Simulation summary

- BiLiS₂ (#141): r2SCAN meta-GGA conventional cell volume (16 atoms) 345.9 Å³
- NiSrSO₆ (#149): MACE-MPA-0 (machine-learned potential) conventional cell volume (9 atoms) 108.5 Å³, volume per atom 12.06 Å³
- ZnCN2 (I-4m2): r2SCAN+rVV10 conventional cell volume 102.4 Å³, number of formula units Z 2
- Li2MgHg (Fm-3m): MS2 conventional cell volume 276.7 Å³, number of formula units Z 4